{"formula": "N6Pa3Sc", "sg": "Cmc21", "xc": "r²SCAN", "heat of formation [eV per atom]": -1.93}
{"formula": "Co2FeHf6N6", "sg": "Fmmm", "xc": "PBEsol", "heat of formation [eV per atom]": -1.60}
{"formula": "OOsSc3", "sg": "Cmcm", "xc": "r²SCAN", "heat of formation [eV per atom]": -1.53}
{"formula": "ThFeC2", "sg": "Cc", "xc": "r²SCAN", "heat of formation [eV per atom]": -0.25}
{"formula": "N5O2Ta2Y3", "sg": "I4/mmm", "xc": "r²SCAN", "heat of formation [eV per atom]": -2.08}
{"formula": "Co4HfZn8", "sg": "I4/mmm", "xc": "r²SCAN", "heat of formation [eV per atom]": -0.10}
{"formula": "LiCa7Y2BiS4F16", "sg": "I4mm", "xc": "r2SCAN+rVV10", "heat of formation [eV per atom]": -3.67}
{"formula": "LiFeGeO4", "sg": "Imma", "xc": "r2SCAN+U", "heat of formation [eV per atom]": -1.95}
{"formula": "Al3F12MgNO", "sg": "R3m", "xc": "r2SCAN+rVV10", "heat of formation [eV per atom]": -3.32}
{"formula": "GeSi5C2", "sg": "R3m", "xc": "HSE06", "heat of formation [eV per atom]": 0.36}
{"formula": "Al3InP3Sb", "sg": "Pmm2", "xc": "PET-MAD-S 1.6 (machine-learned potential)", "heat of formation [eV per atom]": -0.48}
{"formula": "InRuZr", "sg": "Cmcm", "xc": "r2SCAN+SOC", "remark": "doubtful: it includes the strain energy of another functional's geometry", "heat of formation [eV per atom]": -0.45}
{"formula": "NbPd4Ta", "sg": "Pmmm", "xc": "LDA", "remark": "doubtful: it includes the strain energy of another functional's geometry", "heat of formation [eV per atom]": -0.47}
{"formula": "C10H13NO2S", "sg": "P-1", "xc": "r2SCAN+rVV10", "heat of formation [eV per atom]": -0.17}
{"formula": "Au2CuTe4", "sg": "C2/m", "xc": "r²SCAN", "heat of formation [eV per atom]": 0.02}
{"formula": "BrI2Li3", "sg": "Cmc21", "xc": "r2SCAN+rVV10", "heat of formation [eV per atom]": -1.48}
{"formula": "Co5Fe3Pd2", "sg": "P3m1", "xc": "PBEsol", "heat of formation [eV per atom]": 0.12}
{"formula": "C2Sc3Y3", "sg": "C2/m", "case": "C2/m ordering, 50% unlike pairs", "xc": "LDA", "remark": "doubtful: it includes the strain energy of another functional's geometry", "heat of formation [eV per atom]": -0.20}
{"formula": "lacunar spinel GaNb4S8", "xc": "PBE", "heat of formation [eV per atom]": -1.03}
{"formula": "HfN4Ti2", "sg": "Pnma", "xc": "r²SCAN", "heat of formation [eV per atom]": -1.71}
{"formula": "CoCuO7P2", "sg": "P1", "xc": "r2SCAN+U", "heat of formation [eV per atom]": -2.00}
{"formula": "FeLu2O6Ti", "sg": "P-1", "xc": "r2SCAN+U", "heat of formation [eV per atom]": -3.19}
{"formula": "Pt2RhY", "sg": "P4/mmm", "xc": "r²SCAN", "heat of formation [eV per atom]": -0.89}
{"formula": "Ta4W5", "sg": "P-3m1", "xc": "r²SCAN", "heat of formation [eV per atom]": -0.11}